{"formula": "KZn4(BO3)3", "sg": "P2/c", "xc": "revTPSS", "cell volume V (34 atoms) [Å³]": 444.7}
{"formula": "monoclinic Cu2GeTe3", "sg": "Pm, monoclinic", "xc": "r2SCAN+rVV10", "cell volume V [Å³]": 309.5, "number of formula units Z": 2}
{"formula": "rhombohedral AsSn2Te", "sg": "R-3m, rhombohedral", "xc": "r2SCAN", "cell volume V (hexagonal axes) [Å³]": 330.4, "number of atoms in the cell": 12}
{"formula": "Cd2SeTe", "sg": "P3m1", "xc": "revPBE", "cell volume V (4 atoms) [Å³]": 138.4, "volume per atom [Å³]": 34.59}
{"formula": "rhombohedral Cl2PbSn", "sg": "R-3m, rhombohedral", "xc": "r2SCAN+rVV10", "cell volume V (hexagonal axes, Z = 6) [Å³]": 1005}
{"formula": "tetragonal Ir2PtRh", "sg": "I-4m2, tetragonal", "xc": "SevenNet-0 (machine-learned potential)", "cell volume V (Z = 2) [Å³]": 117.9}
{"formula": "monoclinic IPb2S4U", "sg": "C2/m, monoclinic", "xc": "r2SCAN+rVV10", "cell volume V (Z = 2) [Å³]": 450.2, "volume per atom [Å³]": 28.14}
{"formula": "tetragonal AgLaMg5", "sg": "P4/mmm, tetragonal", "xc": "HSE06", "cell volume V (7 atoms) [Å³]": 180.8}
{"formula": "Na2PaHfSe4", "sg": "P2/m", "xc": "r2SCAN", "cell volume V (8 atoms) [Å³]": 191.8}
{"formula": "marcasite-type FeP2", "sg": "Pnnm", "xc": "r2SCAN", "cell volume V [Å³]": 75.44, "number of atoms in the cell": 6}
{"formula": "LuHBr2", "sg": "P63/mmc", "xc": "r2SCAN+D3(BJ)", "cell volume V (Z = 2) [Å³]": 167.6}
{"formula": "hexagonal GeSi", "sg": "P63mc, hexagonal", "xc": "r2SCAN", "cell volume V [Å³]": 170.4, "number of formula units Z": 4}
{"formula": "tetragonal Hg2SSe", "sg": "P-4m2, tetragonal", "xc": "r2SCAN", "cell volume V [Å³]": 110.9, "number of atoms in the cell": 4}
{"formula": "layered LiO2Ti", "xc": "PBEsol", "cell volume V (hexagonal axes) [Å³]": 106.1, "number of atoms in the cell": 12}
{"formula": "monoclinic AlGa4N3PSb", "sg": "Cm, monoclinic", "xc": "PBEsol", "cell volume V [Å³]": 306.1, "number of formula units Z": 2}
{"formula": "Sr2HfSnO6", "sg": "P4/mmm", "xc": "MACE-MPA-0 (machine-learned potential)", "cell volume V [Å³]": 140.0, "number of atoms in the cell": 10}
{"formula": "monoclinic BaIS", "sg": "C2/m, monoclinic", "xc": "PET-OMat-S (machine-learned potential)", "cell volume V (12 atoms) [Å³]": 462.4}
{"formula": "tetragonal CaF2", "sg": "P42/mnm, tetragonal", "xc": "LDA", "cell volume V (6 atoms) [Å³]": 89.93}
{"formula": "Mg5NdCr4", "sg": "P-3m1", "xc": "PBE", "cell volume V (Z = 1) [Å³]": 229.7}
{"formula": "tetragonal Ca2OTe", "sg": "P4/mmm, tetragonal", "xc": "LDA", "cell volume V (4 atoms) [Å³]": 92.11}
{"formula": "monoclinic CNbSiSn", "sg": "Cm, monoclinic", "xc": "PET-OMat-S (machine-learned potential)", "cell volume V [Å³]": 398.5, "number of atoms in the cell": 24, "volume per atom [Å³]": 16.61}
{"formula": "orthorhombic Au3Bi2Cs3", "sg": "Ibam, orthorhombic", "xc": "r2SCAN", "cell volume V [Å³]": 1353, "number of formula units Z": 4}
{"formula": "monoclinic CuIn2Sn2", "sg": "C2/c, monoclinic", "xc": "PBEsol", "cell volume V [Å³]": 457.5, "number of formula units Z": 4}
{"formula": "monoclinic CaGa2O4", "sg": "P21, monoclinic", "xc": "HSE06", "cell volume V (28 atoms) [Å³]": 385.8}